Computed values

Crystal, Space group, Theory, Result
K4Ac3BiO8, R-3m, r2SCAN shifted to the HSE06 gap with spin–orbit coupling, n⊥c (λ = 589 nm) 2.09; refractive index along the c axis at 589 nm 1.95
CaLa3Co2O8, Cm, r2SCAN+U shifted to the HSE06 gap, refractive index along the c axis at 589 nm 1.69; refractive index at 589 nm for light polarized along b 1.46; refractive index na at 589 nm 2.19
monoclinic thallium silver cadmium chloride TlAg₂CdCl₈, "P2/m, #10", r2SCAN+rVV10 shifted to the HSE06 gap, refractive index at 589 nm for light polarized along b 1.83; refractive index at 589 nm at 36° to the c axis 2.30; n(589 nm) at 41° from the a axis 3.17
triclinic lanthanum cobalt ruthenium oxide La₂CoRuO₈, "P1̄, #2", r2SCAN+U shifted to the HSE06 gap, n(589 nm) at 21° from the a axis 3.26; refractive index at 589 nm at 18° to the c axis 3.47; refractive index for 589 nm light polarised at an angle of 24° to the b-axis 4.37
rhombohedral O₁₂Rb₂Te₃Zr, "R3̄m, #166", r2SCAN shifted to the HSE06 gap, n⊥c (λ = 589 nm) 1.84; refractive index along the c axis at 589 nm 1.89
C9H14Cl6N2O4, P21, r2SCAN+rVV10 shifted to the HSE06 gap, refractive index at 589 nm for light polarized along b 1.63; refractive index at 589 nm at 36° to the c axis 1.65; n(589 nm) at 29° from the a axis 1.72
monoclinic thallium aluminum sulfide TlAl₃S₅, "C2/m, #12", r2SCAN shifted to the HSE06 gap, refractive index at 589 nm at 11° to the c axis 2.67; refractive index at 589 nm for light polarized along b 2.68; n(589 nm) at 20° from the a axis 2.72
orthorhombic calcium zirconium oxide Ca₃Zr₂O₇, "Cmcm, #63", r2SCAN shifted to the HSE06 gap, refractive index na at 589 nm 2.00; refractive index at 589 nm for light polarized along b 1.98; refractive index along the c axis at 589 nm 1.95